Calculated properties

formula & symmetry & theory & local orbital moment on Al for spin quantisation along the c axis [Bohr magnetons] & aluminum orbital moment m$_{orb}$ for S ∥ a [Bohr magnetons] \\
\hline
NbCo9Al2 & P4/mmm & r²SCAN with spin–orbit coupling & -0.002 & -0.002 \\